Li2CuSn2 [I41/amd, No. 141]; r²SCAN; a* − b* 14
CaPtB [P-6m2, No. 187]; r²SCAN; a* − b* 4